| crystal | space group | method | elastic constant (C11) [GPa] | elastic constant (C12) [GPa] | elastic constant (C13) [GPa] | elastic constant (C22) [GPa] | elastic constant (C23) [GPa] | elastic constant (C33) [GPa] |
|---|---|---|---|---|---|---|---|---|
| Pd2Pt4Au | C2/m | r²SCAN | 291 | 211 | 187 | 275 | 201 | 282 |